Simulation summary

triclinic Ta2Te3S in P-1, triclinic by r2SCAN+rVV10 => unit-cell volume 305.3 Å³, number of formula units Z 2
tetragonal Hf3Mn2Pd in P4/mmm, tetragonal by MACE-MPA-0 (machine-learned potential) => unit cell volume 99.65 Å³, number of atoms in the cell 6
hexagonal GdYO2 in P6_3/mmc, hexagonal by BEEF-vdW => unit cell volume 150.0 Å³, number of atoms in the cell 8
triclinic Mg9Be6O4N7F in P1, triclinic by hybrid DFT (HSE06) => unit cell volume (Z = 1) 228.4 Å³, volume per atom 8.460 Å³
hexagonal Sc2O3 in P6_3/mmc, hexagonal by MACE-MPA-0 (machine-learned potential) => volume of the conventional unit cell (Z = 2) 125.5 Å³
Ni4N in Pm-3m by PET-OMat-S (machine-learned potential) => volume of the unit cell 51.54 Å³, number of formula units Z 1
orthorhombic PtNi3Ge4 in Cmmm, orthorhombic by DFT (PBEsol) => cell volume V 213.8 Å³, number of formula units Z 2
cubic Cs6OTe2 in Fm-3m, cubic by hybrid DFT (HSE06) => volume of the unit cell 1579 Å³, number of formula units Z 4